DFT results

According to MACE-MPA-0 (machine-learned potential), RuFeCoGa (P4/nmm) has a unit cell volume (Z = 2) of 102.0 Å³.

At the r²SCAN level, LuRu2 (Fd-3m) shows a unit cell volume (Z = 8) of 407.5 Å³.